{"compound": "Co₄PdS₈", "space_group": "C2/m, no. 12", "method": "r²SCAN", "mean atomic volume [Å³/atom]": 15.9}